With DFT (r2SCAN), we obtain for B3P2Sb in Imm2, orthorhombic (pressure: 6 GPa) a lowest ω_opt(Γ) (< 0 if imaginary) of 183.6 cm⁻¹, an average κL at 300 K of 175.7 W/mK and a directionally averaged lattice thermal conductivity at 300 K without isotope scattering of 197.7 W/mK.
Calculations on Y2SiS in P4/mmm, tetragonal with DFT (PBEsol) yield a lowest ω_opt(Γ) (< 0 if imaginary) of 110.1 cm⁻¹.
Calculations on CaAuSb in P63mc with AM05 yield a lowest ω_opt(Γ) (< 0 if imaginary) of 56.07 cm⁻¹.
Calculations on Zr6Sn2O in Fm-3m with PET-OMat-S (machine-learned potential) yield a lowest ω_opt(Γ) (< 0 if imaginary) of 83.03 cm⁻¹.
With GFN1-xTB (tight binding), we obtain for B4NPAs2 in P-4m2, tetragonal a lowest ω_opt(Γ) (< 0 if imaginary) of -112.8 cm⁻¹.
Calculations on TaSi2C3 in P3m1, trigonal (+1% strain applied along the [0001] axis) with MACE-MPA-0 (machine-learned potential) yield a lowest ω_opt(Γ) (< 0 if imaginary) of 112.3 cm⁻¹.
Calculations on ordered Cd0.5Hg0.5S in R3m, rhombohedral (pressure: 1.5 GPa) with DFT (r2SCAN) yield a lowest ω_opt(Γ) (< 0 if imaginary) of 18.38 cm⁻¹.
With DFT (r2SCAN), we obtain for Al3InP3As in Pmm2, orthorhombic ((001)-plane biaxial strain: +1.5%) a lowest ω_opt(Γ) (< 0 if imaginary) of 77.02 cm⁻¹, an average electronic part of the relative permittivity of 8.106 and a n_avg (long-wavelength limit, mean over directions) of 2.847.